First-principles data

(NH4)2K10NaZn6RhF28 (P1); the Bethe-Salpeter equation (on r2SCAN's bands); Bethe-Salpeter binding energy E_b of the first singlet exciton: 4.266 eV; exciton singlet–triplet splitting: 595.9 meV; energy difference ΔE between the first non-dark singlet state and the lowest singlet state: 3639 meV
SiO(SO3) (P2_1/c), gap: G0W0; the Bethe-Salpeter equation (on r2SCAN's bands); Bethe-Salpeter binding energy E_b of the first singlet exciton: 3.131 eV; first bright exciton energy above S_1: 0.000 meV; energy difference ΔE between the first non-dark singlet state and the lowest singlet state: 0.000 meV; total oscillator strength of the lowest bright exciton: 1.16 per nm³; lowest bright exciton oscillator strength for optimally polarised light: 3.5 per nm³; exciton singlet–triplet splitting: 1199.5 meV
GaSiO3 (I4_1/a); the Bethe-Salpeter equation (on r2SCAN's bands); Bethe-Salpeter binding energy E_b of the first singlet exciton: 1.404 eV; first bright exciton energy above S_1: 0.000 meV; energy difference ΔE between the first non-dark singlet state and the lowest singlet state: 0.000 meV; total oscillator strength of the lowest bright exciton: 2.31 per nm³; lowest bright exciton oscillator strength for optimally polarised light: 3.47 per nm³; exciton singlet–triplet splitting: 1556.9 meV
SrB4O7 (strontium tetraborate) (Pmn2_1); the Bethe-Salpeter equation (on r2SCAN's bands); Bethe-Salpeter binding energy E_b of the first singlet exciton: 1.299 eV; first bright exciton energy above S_1: 0.000 meV; energy difference ΔE between the first non-dark singlet state and the lowest singlet state: 0.000 meV; total oscillator strength of the lowest bright exciton: 0.63 per nm³; lowest bright exciton oscillator strength for optimally polarised light: 1.9 per nm³; exciton singlet–triplet splitting: 92.4 meV
Sc2TiO5 (Cmc21); the Bethe-Salpeter equation (on r2SCAN's bands); Bethe-Salpeter binding energy E_b of the first singlet exciton: 0.960 eV; exciton singlet–triplet splitting: 208.0 meV; lowest bright exciton oscillator strength for optimally polarised light: 0.58 per nm³; total oscillator strength of the lowest bright exciton: 0.19 per nm³; energy difference ΔE between the first non-dark singlet state and the lowest singlet state: 3 meV; first bright exciton energy above S_1: 3 meV
rhombohedral neodymium oxyfluoride; the Bethe-Salpeter equation (on r2SCAN's bands); Bethe-Salpeter binding energy E_b of the first singlet exciton: 1.096 eV; first bright exciton energy above S_1: 290 meV; energy difference ΔE between the first non-dark singlet state and the lowest singlet state: 290 meV; total oscillator strength of the lowest bright exciton: 0.15 per nm³; lowest bright exciton oscillator strength for optimally polarised light: 0.5 per nm³; exciton singlet–triplet splitting: 95.5 meV
sulvanite Cu3NbS4 (P-43m); the Bethe-Salpeter equation (on r2SCAN's bands); Bethe-Salpeter binding energy E_b of the first singlet exciton: 0.416 eV; exciton singlet–triplet splitting: 174.4 meV; energy difference ΔE between the first non-dark singlet state and the lowest singlet state: 124 meV